First-principles data

compound & space group & method & remark & net moment [μB/formula unit] \\
\hline
Na2LiTbCl6 & R3 & PBEsol & 4f moments left out & 0.00 \\
Fe2Co5 & No. 2 & r2SCAN & - & 15.20 \\
dipotassium tetrafluorozincate & No. 55 & r2SCAN & - & 0.00 \\
Li2MgB2 & No. 187 & r2SCAN & - & 0.00 \\
Bi2Si2O7 & C2/m & r2SCAN & - & 0.00 \\
FePdNi2B2 & Fmm2 & optB88-vdW & not the ground state & 2.02 \\
SrAgSF & P4/nmm & r2SCAN+rVV10 & - & 0.00 \\
A15 Ti3Ir & No. 223 & PBEsol & - & 0.00 \\
Li3PS4 & Pna21 & r2SCAN & - & 0.00 \\
Mn3TeO6 & R-3 & r2SCAN+U & - & 0.00 \\
K2CoMnF8 & No. 14 & PBE+U & - & 0.00 \\
V7Te10 & No. 12 & r2SCAN+rVV10 & the magnetic order is undecided & 15.06 \\
Ti3Be2C2N2 & No. 166 & r2SCAN & - & 0.00 \\
Li5SbO5 & No. 12 & r2SCAN+rVV10 & - & 0.00 \\
alpha-sodium ferrite & - & r2SCAN+U & - & 0.00 \\
CoV2O6·2H2O & No. 62 & r2SCAN+U & - & 0.00 \\
Zr5Pb2B8 & No. 164 & r2SCAN & - & 0.00 \\
SrFe2O4 & No. 62 & r2SCAN & - & 0.00 \\
Mn2Se3 & R-3c & r2SCAN & - & 0.00 \\
Ti7N8 & No. 65 & r2SCAN & - & 0.00 \\
CuBeGaSe3 & Cm & r2SCAN & - & 0.00 \\
Li2PdCr2O8 & No. 2 & r2SCAN & - & 0.00 \\
perovskite CsCaH3 & Pm-3m & r2SCAN & - & 0.00 \\
Hf3CoN & No. 63 & r2SCAN & the magnetic order is undecided & 0.72 \\